First-principles data

Within MS1, MgGeP2 (I-42d) is found to have a unit cell volume of 353.9 Å³, a number of atoms in the cell of 16 and a volume per atom of 22.12 Å³.
Within LDA, C16H8S3 (No. 19) is found to have a conventional cell volume (108 atoms) of 1110 Å³.
zircon (ZrSiO4) was studied in MACE-MPA-0 (machine-learned potential), where its unit cell volume equals 272.7 Å³ and its number of atoms in the cell equals 24.
AlGa5Te6 (No. 8) was studied in rVV10, where its conventional cell volume equals 754.6 Å³, its number of formula units Z equals 2 and its volume per atom equals 31.44 Å³.
Within r2SCAN, K4Ag3AuC8 (No. 69) is found to have a volume of the unit cell of 1577 Å³ and a number of formula units Z of 4.
Within r2SCAN+U, Cs2NiPdF8 (No. 123) is found to have a volume of the conventional unit cell of 205.1 Å³ and a number of atoms in the cell of 12.
Ni2PdSb4 (C2/m) was studied in PBEsol, where its unit cell volume (Z = 2) equals 270.4 Å³.
HgPbBi (No. 156) was studied in LDA, where its cell volume (Z = 1) equals 81.21 Å³.
Sc2Co (No. 140) was studied in r2SCAN+D4, where its volume of the conventional unit cell (12 atoms) equals 222.5 Å³.
Within r2SCAN+rVV10, BaGdAuTe3 (No. 63) is found to have a unit cell volume of 765.4 Å³ and a number of atoms in the cell of 24.
Ti4AlSn (No. 12) was studied in HSE06, where its unit cell volume equals 207.2 Å³, its number of formula units Z equals 2 and its volume per atom equals 17.27 Å³.
Within BLYP, Sn4SSeTe2 (R3m) is found to have a conventional cell volume (hexagonal axes, 24 atoms) of 821.2 Å³.
Within PET-OMat-S (machine-learned potential), Ge3SiC (Cm) is found to have a unit-cell volume of 355.3 Å³ and a number of atoms in the cell of 20.
Within r2SCAN, HfIr (No. 63) is found to have a unit cell volume of 285.4 Å³ and a number of formula units Z of 8.
BaHfSn2O6 (P4mm) was studied in OFR2, where its unit cell volume equals 139.6 Å³ and its number of formula units Z equals 1.
CmNi2 (Fd-3m) was studied in HSE06, where its cell volume V (24 atoms) equals 369.7 Å³.